Within DFT (r2SCAN), KSr₃BiO₆ in R-3c, no. 167 is found to have an electron mass (in the ab plane) of 0.47 m_e and an electron mass (along c) of 0.54 m_e. Within r2SCAN+rVV10, C₃H₃BrN₂ in P2₁/c, no. 14 is found to have an electron mass (along b) of 1.8 m_e, an electron mass (at 10° from the normal to the ab plane) of 3.7 m_e and an electron mass (at 10° from a) of 17 m_e.